Eu2FeH6 in Fm-3m was studied in DFT-r2SCAN, where its Eu-projected mean phonon frequency equals 93 cm-1, its Fe-projected mean phonon frequency equals 237 cm-1 and its H-projected mean phonon frequency equals 1063 cm-1.
CrMnO8Sb2 in Cmmm was studied in r²SCAN+U, where its Mn-projected mean phonon frequency equals 287 cm-1, its Cr-projected mean phonon frequency equals 302 cm-1, its Sb-projected mean phonon frequency equals 241 cm-1 and its O-projected mean phonon frequency equals 477 cm-1.
K2Pd3S4 in Fddd was studied in DFT-r2SCAN, where its K-projected mean phonon frequency equals 83 cm-1, its Pd-projected mean phonon frequency equals 148 cm-1 and its S-projected mean phonon frequency equals 249 cm-1.
Within r²SCAN+rVV10, CuS2O5 in C2/c is found to have a Cu-projected mean phonon frequency of 189 cm-1, a S-projected mean phonon frequency of 479 cm-1 and an O-projected mean phonon frequency of 456 cm-1.
Within DFT-r2SCAN, PdSb2O6 in P42/mnm is found to have a ⟨ω_ph⟩ of 375 cm-1, a Debye temperature θ_D from the average phonon frequency of 719 K, a largest phonon band gap of 60 cm-1, an E_ZPE of 69.7 meV atom⁻¹ and a specific heat at constant volume at 298 K of 0.376 J/g·K.
Within r²SCAN+U, FeO6SbZn2 in R3 is found to have a Zn-projected mean phonon frequency of 175 cm-1, a Fe-projected mean phonon frequency of 242 cm-1, a Sb-projected mean phonon frequency of 239 cm-1 and an O-projected mean phonon frequency of 446 cm-1.
Within r²SCAN+rVV10, thallium antimony telluride in R-3m is found to have a ⟨ω_ph⟩ of 73 cm-1, a Debye temperature θ_D from the average phonon frequency of 140 K, a largest phonon band gap of 0 cm-1, an E_ZPE of 13.6 meV atom⁻¹ and a specific heat at constant volume at 298 K of 0.170 J/g·K.
Within DFT-r2SCAN, Cs2WO4 in Pnma is found to have a Cs-projected mean phonon frequency of 59 cm-1, a W-projected mean phonon frequency of 184 cm-1 and an O-projected mean phonon frequency of 406 cm-1.
Within r²SCAN+rVV10, RbCuThS3 in Cmcm is found to have a Rb-projected mean phonon frequency of 76 cm-1, a Cu-projected mean phonon frequency of 114 cm-1, a Th-projected mean phonon frequency of 104 cm-1 and a S-projected mean phonon frequency of 232 cm-1.
GeHoLi in P-62m was studied in DFT-r2SCAN, where its ⟨ω_ph⟩ equals 202 cm-1, its Debye temperature θ_D from the average phonon frequency equals 388 K, its largest phonon band gap equals 115 cm-1, its E_ZPE equals 37.6 meV atom⁻¹ and its specific heat at constant volume at 298 K equals 0.277 J/g·K.
BiCsRb2 in Fm-3m was studied in r²SCAN+rVV10, where its Cs-projected mean phonon frequency equals 39 cm-1, its Rb-projected mean phonon frequency equals 66 cm-1 and its Bi-projected mean phonon frequency equals 47 cm-1.
Within r²SCAN+rVV10, CdGa4SSb4 in R3m is found to have a Cd-projected mean phonon frequency of 91 cm-1, a Ga-projected mean phonon frequency of 169 cm-1, a Sb-projected mean phonon frequency of 131 cm-1 and a S-projected mean phonon frequency of 232 cm-1.